Simulation summary

At the r²SCAN level, PdMgSr3O6 (space group #167) shows a vib. entropy (50 K) of 12 J/(mol K), a vib. entropy (100 K) of 56 J/(mol K), a vib. entropy (200 K) of 155 J/(mol K), a vib. entropy (298 K) of 236 J/(mol K), a vib. entropy (600 K) of 408 J/(mol K) and a vib. entropy (1000 K) of 543 J/(mol K). At the r²SCAN level, Sn2InBa (space group #62) shows an energy above hull (E_hull) of 57 meV per atom, a cohesive energy (E_coh) of 3.23 eV/atom, a density of states at the Fermi energy of 0.35 per eV per atom, a bare linear specific-heat coefficient γb of 3.28 mJ/(mol K²), a crystal density of 6.09 g/cm^3 and a heat of formation with spin-orbit effects included of -0.496 eV/atom.